Computed values

| formula | space group | method | result |
|---|---|---|---|
| Bi₃CdMg₂Na₃ | #9 | r2SCAN+rVV10 | unit cell volume 998.3 Å³; number of atoms in the cell 36 |
| Sn₂CuO₃ | #2 | r2SCAN+rVV10 | unit cell volume (Z = 2) 185.0 Å³; volume per atom 15.42 Å³ |
| Zr₃HfSe₈ | #38 | GGA-PBEsol | unit cell volume 556.5 Å³; number of formula units Z 2; volume per atom 23.19 Å³ |
| SnZrO₃ | #148 | r2SCAN+rVV10 | unit cell volume (hexagonal axes, Z = 6) 517.8 Å³ |